Calculated properties

Compound & Functional & Result \\
\hline
Pm3̄m VTc(100)/Pa3̄ PtP₂(100) interface & r2SCAN+rVV10 & shortest nearest-neighbor distance across the interface 2.32 Å; interface dipole -1.25 eV \\
Fm3̄m Pb(110)/Cmc2₁ Si₂N₂O(110) interface & r2SCAN+rVV10 & shortest nearest-neighbor distance across the interface 2.32 Å; interface dipole -1.55 eV \\
Fm-3m Al(110) on Fm-3m CdO(100), fit 2 & r2SCAN+rVV10 & shortest nearest-neighbor distance across the interface 1.80 Å; interface dipole 0.541 eV \\
Fm3̄m Co(100)/R3̄c AlF₃(011̄2) interface & r2SCAN+rVV10 & shortest nearest-neighbor distance across the interface 2.07 Å; interface dipole -0.30 eV \\
F4̄3m GaP(110)/Cmm2 V₂MoO₈(010) interface & r2SCAN+rVV10 & shortest nearest-neighbor distance across the interface 1.63 Å \\
I4/m Ti5Se4(110) on Fm-3m MgSe(100) & r2SCAN+rVV10 & shortest nearest-neighbor distance across the interface 2.87 Å; interface dipole 0.277 eV \\
I41md NbP(001) on P21/c Pt5Se4(001) & r2SCAN+rVV10 & shortest nearest-neighbor distance across the interface 2.51 Å \\
P6₃/mmc Zr(0001)/Pmc2₁ AlInN₂(010) [wurtzite (10-10)] interface & r2SCAN+rVV10 & shortest nearest-neighbor distance across the interface 2.03 Å; interface dipole 0.09 eV \\
Pm3̄m HoTl(110)/P4₂/mnm SnO₂(100) interface & r2SCAN+rVV10 & shortest nearest-neighbor distance across the interface 2.03 Å; interface dipole -1.94 eV \\
Fm3̄m VN(100)/Fm3̄m ZrO₂(110) interface & r2SCAN+rVV10 & shortest nearest-neighbor distance across the interface 1.86 Å; interface dipole 0.98 eV \\
R3̄m LaSb₅O₁₂(101̄4)/C222₁ Y₃TaO₇(100) interface & r2SCAN+rVV10 & shortest nearest-neighbor distance across the interface 1.97 Å \\
P6/mmm ScB2(10-11) on P-3m1 Hf2N2S(0001) & r2SCAN+rVV10 & shortest nearest-neighbor distance across the interface 1.60 Å; interface dipole -0.440 eV \\
I4₁/amd Sn(100)/I4/mmm Sr₄As₂O(110) interface & r2SCAN+rVV10 & shortest nearest-neighbor distance across the interface 2.70 Å; interface dipole 2.62 eV \\
P6₃/mmc Pt₂B(0001)/P6̄2m SrAs(101̄0) interface & r2SCAN+rVV10 & shortest nearest-neighbor distance across the interface 2.49 Å; interface dipole 2.68 eV \\
Fm-3m ThSe(100) on Pnma NdScO3(101) & r2SCAN+rVV10 & shortest nearest-neighbor distance across the interface 2.33 Å; interface dipole 1.56 eV \\
P6/mmm YB₂(112̄0)/R3m BaTiO₃(112̄0) interface & r2SCAN+rVV10 & shortest nearest-neighbor distance across the interface 1.48 Å; interface dipole -0.62 eV \\
Fm3̄m Au(111)/R3̄ MnTiO₃(0001) interface & r2SCAN+rVV10 & shortest nearest-neighbor distance across the interface 2.77 Å; interface dipole 1.00 eV \\
Pm3̄m MgAg(110)/Pnma YScO₃(001) interface & r2SCAN+rVV10 & shortest nearest-neighbor distance across the interface 1.97 Å; interface dipole 1.27 eV \\
P4/mmm TiAlN2(001) [rock salt (100)] on Fd-3m C(100) & r2SCAN+rVV10 & shortest nearest-neighbor distance across the interface 2.05 Å \\
I4/mcm CuAl₂(110)/R3̄c AlF₃(0001) interface & r2SCAN+rVV10 & shortest nearest-neighbor distance across the interface 1.88 Å; interface dipole -1.25 eV \\
Pm-3m ThTe(111) on C2/c SrAl4O7(100) & r2SCAN+rVV10 & shortest nearest-neighbor distance across the interface 2.21 Å; interface dipole 1.32 eV \\
Cmcm ZrSi₂(010)/P4₃2₁2 SiO₂(101) interface, coincidence cell 2 & r2SCAN+rVV10 & shortest nearest-neighbor distance across the interface 2.00 Å; interface dipole -1.29 eV \\
Fm3̄m NaBr(100)/Fd3̄m C(100) interface & r2SCAN+rVV10 & shortest nearest-neighbor distance across the interface 2.59 Å \\
Fm3̄m InTe(111)/Fm3̄m CdF₂(110) interface, coincidence cell 3 & r2SCAN+rVV10 & shortest nearest-neighbor distance across the interface 2.35 Å; interface dipole -0.0479 eV \\
I4₁md NbP(103)/R3̄m RbSmS₂(101̄4) interface & r2SCAN+rVV10 & shortest nearest-neighbor distance across the interface 2.20 Å; interface dipole 1.55 eV \\
Im3̄m Nb(100)/Fm3̄m GeTe(100) interface & r2SCAN+rVV10 & shortest nearest-neighbor distance across the interface 2.51 Å; interface dipole -0.856 eV \\
Fm-3m Ag(100) on P-4m2 InGaSb2(001) [zincblende (100)] & r2SCAN+rVV10 & shortest nearest-neighbor distance across the interface 2.80 Å; interface dipole 0.165 eV \\
Fm3̄m TiN(100)/Pmc2₁ AlGaN₂(010) [wurtzite (10-10)] interface & r2SCAN+rVV10 & shortest nearest-neighbor distance across the interface 2.14 Å; interface dipole -1.33 eV \\
P4/mbm V₃B₂(100)/Ima2 Sr₂In₂O₅(100) interface & r2SCAN+rVV10 & shortest nearest-neighbor distance across the interface 1.75 Å \\
Fm3̄m Ag(100)/P4mm PbTiO₃(100) interface & r2SCAN+rVV10 & shortest nearest-neighbor distance across the interface 2.42 Å; interface dipole 0.64 eV \\
Cmcm ZrSi₂(010)/R3̄c Fe₂O₃(011̄2) interface & r2SCAN+rVV10 & shortest nearest-neighbor distance across the interface 2.01 Å; interface dipole -0.23 eV \\
P213 PtAl(111) on P-3m1 SrMg2Sb2(0001) & r2SCAN+rVV10 & shortest nearest-neighbor distance across the interface 2.68 Å; interface dipole 1.81 eV \\